DFT results

compound, space group, method, result
trigonal LiHgUCl6, P312, r2SCAN+rVV10, energy above the hull (EAH) 124 meV atom⁻¹; cohesive energy (E_coh) 3.54 eV per atom; density 3.72 g/cm3; formation energy with SOC -1.743 eV per atom
monoclinic CsCrP2Se3S4, C2, r2SCAN+rVV10, energy above the hull (EAH) 1 meV atom⁻¹; cohesive energy (E_coh) 3.57 eV per atom; density 3.46 g/cm3
orthorhombic MgHgSe2, Pmn21, r2SCAN+rVV10, energy above the hull (EAH) 35 meV atom⁻¹; cohesive energy (E_coh) 2.82 eV per atom; density 5.79 g/cm3; formation energy with SOC -0.834 eV per atom
monoclinic Y2Mg3UN6, C2/m, r2SCAN meta-GGA, energy above the hull (EAH) 77 meV atom⁻¹; cohesive energy (E_coh) 5.42 eV per atom; density 6.19 g/cm3; formation energy with SOC -1.472 eV per atom
LiN3·H2O, P63/mcm, r2SCAN meta-GGA, energy above the hull (EAH) 230 meV atom⁻¹; cohesive energy (E_coh) 3.90 eV per atom; density 1.67 g/cm3
monoclinic MoH2Br8, C2/m, r2SCAN+rVV10, energy above the hull (EAH) 28 meV atom⁻¹; cohesive energy (E_coh) 2.43 eV per atom; density 4.22 g/cm3
triclinic Ba3Ga4O9, P-1, r2SCAN meta-GGA, energy above the hull (EAH) 0.0 meV atom⁻¹; cohesive energy (E_coh) 5.22 eV per atom; density 5.17 g/cm3
monoclinic Rb3BO3, P21/c, r2SCAN meta-GGA, energy above the hull (EAH) 0.0 meV atom⁻¹; cohesive energy (E_coh) 4.47 eV per atom; density 3.89 g/cm3
Li2TiSe3, C2/m, r2SCAN meta-GGA, energy above the hull (EAH) 0.0 meV atom⁻¹; cohesive energy (E_coh) 3.93 eV per atom; density 4.32 g/cm3
Ca2AgPuO6, C2/m, r2SCAN+U, energy above the hull (EAH) 101 meV atom⁻¹; density 6.05 g/cm3
RaIF, P4/nmm, r2SCAN+rVV10, energy above the hull (EAH) 0.0 meV atom⁻¹; cohesive energy (E_coh) 4.51 eV per atom; density 6.75 g/cm3; formation energy with SOC -3.162 eV per atom
monoclinic Nb3Sb(PO4)6, Pc, r2SCAN meta-GGA, energy above the hull (EAH) 0.0 meV atom⁻¹; cohesive energy (E_coh) 5.72 eV per atom; density 3.38 g/cm3; formation energy with SOC -2.478 eV per atom